Computed values

r2SCAN shifted to the HSE06 gap gives PbZrO3 (No. 8) a refractive index at long wavelengths of 2.30, an electronic permittivity of 5.29, a refractive index at 589 nm of 2.38, a birefringence at long wavelengths of 0.034, a birefringence at 589 nm of 0.039 and a Abbe number of 22. Experiment gives PbZrO3 (Pbam) a refractive index of 2.18 (at 589 nm, middle principal value) and an electronic permittivity of 4.8.

r2SCAN shifted to the HSE06 gap predicts that Ba2ZnS2F2 (No. 115) has an onset of direct absorption at 1 per μm of 3.51 eV, a calculated onset above band gap of 0.21 eV, an onset of direct absorption at 10 per μm of 4.31 eV, a direct absorption at 589 nm of 0.00 per μm and an efficiency of an ideal solar cell 0.5 μm thick by direct absorption of 1.4 %.

r2SCAN+U predicts that clinoferrosilite (FeSiO3) has a calculated least direct gap of 2.69 eV.

r²SCAN predicts that Ba7SiN6 (No. 60) has a mean Bader charge (Ba) of 1.27 e, a mean Bader charge (Si) of 3.02 e and a mean Bader charge (N) of -1.99 e.

r²SCAN gives BaLa2Mg2In2 (No. 166) a field gradient Vzz (Ba) of -3.32 ×10²¹ V/m², a field gradient's asymmetry (Ba) of 0.00, a quadrupole coupling size (Ba) of 18.9 MHz, a highest NQR line (Ba) of 9.46 MHz, a field gradient Vzz (La) of 0.21 ×10²¹ V/m² and a field gradient's asymmetry (La) of 0.00.

GGA-PBEsol predicts that Mg2LaCu (F-43m) has a lowest optical phonon at the zone centre (negative if imaginary) of 87.92 cm⁻¹.

r²SCAN gives YbFeRhGe2 (No. 119) a plasma frequency of 2.01 eV, a rms Fermi velocity of 2.23 ×10⁵ m/s, a resistivity times mean free path of 29.0 ×10⁻¹⁶ Ω m², a lowest plasma frequency of 1.91 eV, a highest plasma frequency of 2.06 eV and a resistivity times mean free path along best axis of 26.7 ×10⁻¹⁶ Ω m².

r²SCAN predicts that SrPt3Rh4O12 (No. 204) has a sizes of spin moments (with spin-orbit coupling, Pt) of 0.18 μB and a net spin moment (with spin-orbit coupling) of 1.54 μB per formula unit.

HSE06 predicts that RbLi(NH2)2 (No. 62) has a calculated band gap of 4.1 eV.

HSE06 predicts that KCaBr3 (No. 62) has an electronic permittivity of 2.83, a refractive index of 1.68, a birefringence of 0.009, a reflectance below the gap of 0.065 and an electronic polarisability of 14.7 Å³ per formula unit.

r2SCAN+U gives Zn2Fe3(SeO4)6 (No. 2) a volume of 16 Å³ per atom.

r²SCAN gives NbAlSb (P4/nmm) a magnetic moment of 0.0 μB per atom.

r2SCAN+rVV10 gives FeWTe2 (No. 156) a field gradient Vzz (Fe) of 2.79 ×10²¹ V/m², a field gradient's asymmetry (Fe) of 0.08, a field gradient Vzz (W) of 8.70 ×10²¹ V/m² and a field gradient's asymmetry (W) of 0.01.

r²SCAN gives Hf4C2BiSb (No. 187) a states at the Fermi level per eV per atom of its element (Hf 5d) of 0.48, a states at the Fermi level per eV per atom of its element (C 2p) of 0.069, a states at the Fermi level per eV per atom of its element (Bi 6s) of 0.025, a states at the Fermi level per eV per atom of its element (Bi 6p) of 0.43, a states at the Fermi level per eV per atom of its element (Sb 5s) of 0.016 and a states at the Fermi level per eV per atom of its element (Sb 5p) of 0.52.

GGA-PBEsol gives Sc substituting for Nb in Nb3Te4 (P63/m) (16.7% Sc) a density of states within about 0.4 eV of the Fermi level of 0.459 states/eV per atom.

GGA-PBEsol predicts that Mg2CdZnTe4 (Cm) (-1.5% uniaxial strain along [001]) has an electron effective mass of 0.13 electron masses.

r²SCAN gives Mg7Ag2Ga (P3m1) a shear modulus of 19.4 GPa, a Young's modulus of 51.4 GPa, a Poisson ratio of 0.32, a density of 3.54 g/cm³, a hydrostatic bulk modulus of 48.0 GPa and a universal anisotropy index of 1.0.

r2SCAN+rVV10 with HSE06 band edges predicts that Te_Cd in Cd7ZnTe8 (No. 216) (4a site at (0, 0, 0)) (remark: further charges may be stable) has an emission width at 300 K (electron capture at charge +1) of 0.31 eV.

r2SCAN+rVV10 predicts that monolayer WS2 in contact with Tl(0001) has a unrelaxed work of separation of 0.439 J/m², a spacing of 3.16 Å, a work function of the contact of 3.53 eV and a change of vacuum level on adding the sheet of 0.611 eV.

r²SCAN gives AlPO4 (No. 227) a bulk modulus of 246 GPa. When AlPO4 (berlinite, P3121) is measured, the bulk modulus is 29.3 GPa (298 K, adiabatic, constant electric field).

r2SCAN+rVV10 gives I4/mcm CoSn2(100) on Fm-3m HfO2(111) (remark: this method failed a lab check: work of separation) a work of separation of 0.43 J/m².

r²SCAN gives CaAuF6 (P-1) a shear modulus of 20.8 GPa, a Young's modulus of 53.3 GPa, a Poisson ratio of 0.28, a density of 5.18 g/cm³, a hydrostatic bulk modulus of 36.7 GPa and a universal anisotropy index of 5.7.

r2SCAN+rVV10 gives PI3 (P-31m) an electron density of states mass of 2.2 m_e, an effective density of conduction states at 300 K of 8.4e+19 per cm³, a distance to the next conduction band of 0.00 eV, a hole mass of 1.1 m_e, a hole density of states mass of 3.8 m_e and an effective density of valence states at 300 K of 1.8e+20 per cm³.

r²SCAN predicts that Zr8Mn (No. 139) has a field gradient Vzz (Mn) of -0.35 ×10²¹ V/m², a field gradient's asymmetry (Mn) of 0.00, a quadrupole coupling size (Mn) of 2.82 MHz and a highest NQR line (Mn) of 0.847 MHz.